Calculated properties

Within mBEEF, NaLiTiF6 (sodium lithium titanium fluoride) (P312, trigonal) is found to have a mixing enthalpy with respect to P-31m Li2TiF6 and P-31m Na2TiF6 of 15.62 meV/atom.